First-principles data

1. monoclinic RbTl2InCl4 (space group P2/m): r2SCAN+rVV10 energy above hull 71 meV/atom, cohesive energy 3.06 eV/atom, density 4.76 g/cm³, formation energy with spin-orbit coupling -1.338 eV/atom
2. tetragonal In9SnTe6 (space group I4/m): r2SCAN+rVV10 formation energy -0.24 eV per atom
3. monoclinic In3Al2N3P2 (space group Cm): PET-OMat-S (machine-learned potential) formation energy -0.33 eV per atom
4. tetragonal Ga2SiS (space group I-42d), boron replacing silicon: HSE06 transition level above valence band (0/-1) 0.04 eV, transition level below conduction band (0/-1) 2.07 eV
5. cubic CuZnCr4Se8(110) slab (space group F-43m), outermost layer CuZnCr2Se4, subsurface 2 Se and, on the other side, outermost layer 2 Se, subsurface 2 Cr: r2SCAN mean surface energy 0.80 J/m², mean tensile surface stress averaged over directions 0.4 N/m
6. monoclinic TcICl3 (space group Cc): r2SCAN+rVV10 magnetic moment 0.00 μB per atom
7. tetragonal rubidium tetrachlorochromate(II) (space group I4/mmm): r2SCAN+U+rVV10 colour CIELAB (L*) 25, colour CIELAB (a*) -3, colour CIELAB (b*) -7, colour CIELAB (C*) 7
8. tetragonal TiPd6Sb (space group P4/mmm): r2SCAN interband ε2 (0.5 eV) 25, interband ε2 (0.75 eV) 36, interband ε2 (1 eV) 47, interband ε2 (1.25 eV) 46, interband ε2 (1.5 eV) 48, interband ε2 (2 eV) 33
9. monoclinic RuAg2O2F4 (space group C2/m): HSE06+BSE energy of the lowest bright exciton 1.157 eV
10. tetragonal RhCu2In (space group P4/mmm), [001] axis strained uniaxially by -1.2%: HSE06 lowest optical phonon at the zone centre (negative if imaginary) 125.4 cm⁻¹
11. In2Ga5As5Sb2 (space group R3m), at 4 GPa: HSE06 theoretical smallest direct gap 0.445 eV
12. LaZrCo2Si2 (space group P-3m1), -2% biaxial strain in the (0001) plane: OFR2 density of states within about 0.2 eV of the Fermi level 0.846 states/eV per atom
13. non-crystalline SiN1.174 (2.994 g/cc): r2SCAN+rVV10 (remark: a learned potential made the glass) Cahill-Pohl minimum thermal conductivity at 300 K 1.6 W/(m K), Cahill-Pohl minimum thermal conductivity at high temperature 2.4 W/(m K), longitudinal speed of sound 10.2 km/s, transverse speed of sound 5.93 km/s
14. monoclinic Zn4Se5 (space group C2): HSE06 theoretical least direct gap 2.28 eV
15. tetragonal SrAu2Al2 (space group I4/mmm): r2SCAN interband ε2 (3 eV) 4.3, interband ε2 (5 eV) 4.1
16. Hf2TiVO8 (space group Pmm2), +1.6% uniaxial strain along [010], other dimensions held: r2SCAN magnetic moment 0.08 μB per atom